{"formula": "Mn3SiBi2", "sg": "Amm2", "xc": "r²SCAN+rVV10", "unit cell volume (Z = 14) [Å³]": 1542, "volume per atom [Å³]": 18.36}
{"formula": "Hg2Sn2Bi3As", "sg": "C2", "xc": "GGA-PBEsol", "cell volume V [Å³]": 533.5, "number of atoms in the cell": 16}
{"formula": "Mg4CdO5", "sg": "C2/m", "xc": "SG4", "unit cell volume (20 atoms) [Å³]": 202.7, "volume per atom [Å³]": 10.14}
{"formula": "orthorhombic LiGaS2", "xc": "r2SCAN meta-GGA", "unit cell volume (16 atoms) [Å³]": 321.3}
{"formula": "Ti3Pt2NiSi3", "sg": "Cc", "xc": "GGA-PBEsol", "cell volume V [Å³]": 567.2, "number of atoms in the cell": 36}
{"formula": "Y2AlC", "sg": "R-3m", "xc": "DFT-LDA", "volume of the unit cell (hexagonal axes, 12 atoms) [Å³]": 244.9, "volume per atom [Å³]": 20.41}
{"formula": "TiOs", "sg": "R-3m", "xc": "GGA-PBEsol", "unit cell volume (hexagonal axes, 6 atoms) [Å³]": 86.02}
{"formula": "Sr2Ga3Sn", "sg": "Fmmm", "xc": "r2SCAN meta-GGA", "volume of the conventional unit cell [Å³]": 1306, "number of atoms in the cell": 48, "volume per atom [Å³]": 27.20}